Simulation summary

* Na2HOCl [P4mm, No. 99]: HSE06+D3(BJ) calculated bandgap energy 5.73 eV